Crystal; Symmetry; Functional; Result
Ge₂Te₃; #162; BEEF-vdW; "unit cell volume 316.7 Å³; number of atoms in the cell 10"
Zr2S3Se; P3m1; LDA; cell volume (6 atoms) 131.0 Å³
ZrCu₄In; #216; PBE; "unit cell volume 360.2 Å³; number of atoms in the cell 24; volume per atom 15.01 Å³"
LiAu₂; #191; r²SCAN; unit-cell volume (3 atoms) 53.24 Å³
POBr₃; #160; r2SCAN+rVV10; "unit cell volume (hexagonal axes) 454.5 Å³; number of formula units Z 3; volume per atom 30.30 Å³"
MgCN₂; #62; r²SCAN; "cell volume 169.0 Å³; number of atoms in the cell 16; volume per atom 10.56 Å³"
PbS₂; #140; PBEsol; volume of the unit cell (Z = 4) 275.1 Å³
CdZnO₂; #115; PET-OMAD-S (machine-learned potential); "unit-cell volume 55.20 Å³; number of formula units Z 1; volume per atom 13.80 Å³"
TlSbP₂S₆; #4; r2SCAN+rVV10; "unit cell volume 484.8 Å³; number of formula units Z 2"
Cs₄BiPO₅; #8; PBEsol; "unit cell volume (22 atoms) 555.8 Å³; volume per atom 25.26 Å³"
Cs₂BiSb₂; #69; r2SCAN+rVV10; cell volume (40 atoms) 1900 Å³
Rb₃Y₂InO₆; #12; r²SCAN; "unit cell volume (24 atoms) 397.9 Å³; volume per atom 16.58 Å³"
Tl₂CdSnSe₄; #121; r2SCAN+rVV10; volume of the unit cell (16 atoms) 445.6 Å³
Ca3B2N4; C2/m; r²SCAN; "unit cell volume 526.7 Å³; number of formula units Z 4"
CeTe₃; #63; AM05; "cell volume V 497.1 Å³; number of atoms in the cell 16"
Na₃ClBr₂; #164; SCAN+rVV10; "unit cell volume 143.2 Å³; number of atoms in the cell 6"
Mg₄TiSnO₈; #10; PBEsol; "unit cell volume 149.2 Å³; number of atoms in the cell 14"
Ba4Hf3TiO11; P4mm; PBEsol; "unit cell volume (19 atoms) 279.5 Å³; volume per atom 14.71 Å³"
Hg₆S₅Se; #156; PBEsol; "conventional cell volume 313.1 Å³; number of formula units Z 1; volume per atom 26.09 Å³"
HfZrI₈; #2; r²SCAN; "unit cell volume 1755 Å³; number of formula units Z 4"
In6Al; C2/m; PBE; "unit-cell volume 365.2 Å³; number of atoms in the cell 14"
AuCu3-type YbSn₃; -; r²SCAN; "cell volume V 102.7 Å³; number of atoms in the cell 4; volume per atom 25.67 Å³"
C₁₂H₁₆N₂O₁₂; #2; r2SCAN+rVV10; "cell volume (Z = 1) 359.9 Å³; volume per atom 8.570 Å³"
GaAl₆Sb₄As₃; #160; HSE06; "unit cell volume (hexagonal axes) 1110 Å³; number of atoms in the cell 42"